Calculated properties

Q: What does r2SCAN meta-GGA give for D03 Mg₃Y?
A: The electron-phonon coupling constant λ is 0.249 and the electron mean free path λ (300 K) is 11.79 nm.